DFT results

Q: What does r2SCAN give for TiZn$_{2}$Al (#123)?
A: The interband part of Im ε(ω) at a photon energy of 0.5 eV is 23, the interband part of Im ε(ω) at a photon energy of 0.75 eV is 23, the interband part of Im ε(ω) at a photon energy of 1 eV is 23, the interband part of Im ε(ω) at a photon energy of 1.25 eV is 18, the interband part of Im ε(ω) at a photon energy of 1.5 eV is 18 and the interband part of Im ε(ω) at a photon energy of 2 eV is 17.

Task: estimate the SevenNet-0 (machine-learned potential) result for Cd2Fe3Si (R-3m).
Answer: lowest zone-center optical phonon frequency (negative if imaginary) 94.35 cm^-1